r2SCAN+rVV10 run on InCa2Sr2Sb in P21/m finished: energy of formation = -0.8 eV/atom